Simulation summary

Task: estimate the PBEsol result for WMo<sub>2</sub> [I4/mmm, #139].
Answer: cell volume V 92.65 Å³ and number of atoms in the cell 6

Task: estimate the r²SCAN+U result for LuBiTi<sub>2</sub>O<sub>7</sub> [Ima2, #46].
Answer: cell volume V 537.2 Å³, number of formula units Z 4 and volume per atom 12.21 Å³

Q: What does r2SCAN give for Zn<sub>6</sub>CTeCl<sub>6</sub> [P4/mmm, #123]?
A: The cell volume V is 270.5 Å³ and the number of formula units Z is 1.

Task: estimate the PBEsol result for Pu<sub>4</sub>BiN<sub>3</sub> [Pm-3m, #221].
Answer: cell volume V 157.3 Å³ and number of formula units Z 1

Q: What does r2SCAN give for MnScInAlO6 [P3m1]?
A: The cell volume V (Z = 1) is 109.4 Å³ and the volume per atom is 10.94 Å³.

Q: What does PBEsol give for CoFeAs [F-43m]?
A: The cell volume V is 153.3 Å³ and the number of atoms in the cell is 12.

Q: What does LDA give for CaGa<sub>2</sub>Sb<sub>2</sub>O<sub>7</sub> [R32, #155]?
A: The cell volume V (hexagonal axes, 36 atoms) is 542.5 Å³ and the volume per atom is 15.07 Å³.

Task: estimate the r²SCAN+rVV10 result for Dy<sub>3</sub>TiBi<sub>5</sub> [P6<sub>3</sub>/mcm, #193].
Answer: cell volume V (Z = 2) 480.6 Å³

Q: What does PET-OMAD-S+D3(BJ) (machine-learned potential) give for ZrTiN<sub>2</sub>I<sub>2</sub> [Pmm2, #25]?
A: The cell volume V (6 atoms) is 124.2 Å³.

Task: estimate the r2SCAN result for YTi<sub>4</sub>N<sub>5</sub> [R-3m, #166].
Answer: cell volume V (hexagonal axes, 30 atoms) 310.8 Å³

Q: What does r2SCAN give for MgCrN<sub>2</sub> [R-3m, #166]?
A: The cell volume V (hexagonal axes, Z = 3) is 110.3 Å³ and the volume per atom is 9.190 Å³.

Q: What does r²SCAN+U+rVV10 give for SiO<sub>2</sub> [R-3m, #166]?
A: The cell volume V (hexagonal axes, 36 atoms) is 519.8 Å³.

Q: What does r2SCAN give for Th2Cu2Sn [P4/mbm]?
A: The cell volume V (10 atoms) is 227.6 Å³ and the volume per atom is 22.76 Å³.

Q: What does PBE give for Sr<sub>3</sub>SnTi<sub>2</sub>O<sub>9</sub> [P4/mmm, #123]?
A: The cell volume V (Z = 1) is 191.7 Å³.

Task: estimate the r2SCAN result for Ca<sub>2</sub>(O<sub>2</sub>)Cl<sub>3</sub> [C2/m, #12].
Answer: cell volume V (Z = 2) 308.4 Å³

Task: estimate the PBEsol result for BaAl<sub>4</sub> [I4/mmm, #139].
Answer: cell volume V (Z = 2) 229.3 Å³ and volume per atom 22.93 Å³

Task: estimate the r²SCAN+rVV10 result for RbYTe<sub>2</sub> [P6<sub>3</sub>/mmc, #194].
Answer: cell volume V (8 atoms) 294.3 Å³

Task: estimate the r²SCAN0 result for LaAlF<sub>6</sub> [R-3m, #166].
Answer: cell volume V (hexagonal axes, Z = 3) 272.2 Å³ and volume per atom 11.34 Å³

Task: estimate the r²SCAN+U result for Sr<sub>2</sub>NiO<sub>4</sub> [R32, #155].
Answer: cell volume V (hexagonal axes, 63 atoms) 854.3 Å³

Q: What does r²SCAN+rVV10 give for HgH [Fddd, #70]?
A: The cell volume V (32 atoms) is 646.7 Å³.

Task: estimate the r2SCAN result for Na<sub>4</sub>CaMo<sub>2</sub>S<sub>6</sub> [C2/m, #12].
Answer: cell volume V 581.1 Å³ and number of atoms in the cell 26

Task: estimate the r2SCAN result for W<sub>6</sub>SiAs [Pm-3, #200].
Answer: cell volume V (Z = 1) 120.7 Å³

Q: What does PET-OMat-S (machine-learned potential) give for Mn<sub>2</sub>As [P4/nmm, #129]?
A: The cell volume V (Z = 2) is 83.19 Å³.

Q: What does PBE+D3(BJ) give for In<sub>4</sub>TeSe<sub>2</sub>S [P3m1, #156]?
A: The cell volume V is 239.0 Å³, the number of formula units Z is 1 and the volume per atom is 29.88 Å³.

Q: What does MACE-MPA-0 (machine-learned potential) give for GeSi<sub>9</sub> [R3m, #160]?
A: The cell volume V (hexagonal axes) is 620.7 Å³, the number of formula units Z is 3 and the volume per atom is 20.69 Å³.

Task: estimate the HSE06 result for SrCO<sub>3</sub> [R3m, #160].
Answer: cell volume V (hexagonal axes) 196.6 Å³ and number of formula units Z 3

Task: estimate the r2SCAN result for Sc<sub>2</sub>YAlO<sub>6</sub> [P-6m2, #187].
Answer: cell volume V (10 atoms) 123.2 Å³

Q: What does r2SCAN give for SrBiO<sub>3</sub> [R-3, #148]?
A: The cell volume V (hexagonal axes) is 470.2 Å³ and the number of atoms in the cell is 30.

Task: estimate the LAK result for simple cubic Bi [Pm-3m].
Answer: cell volume V (1 atom) 37.92 Å³

Task: estimate the PET-OMat-S (machine-learned potential) result for RuPtAgAl [F-43m, #216].
Answer: cell volume V (Z = 4) 242.4 Å³

Task: estimate the r2SCAN result for LiBC<sub>3</sub> [Cmmm, #65].
Answer: cell volume V 172.6 Å³ and number of formula units Z 4

Q: What does r2SCAN give for LiMgAlH<sub>6</sub> [P2, #3]?
A: The cell volume V is 161.5 Å³ and the number of atoms in the cell is 18.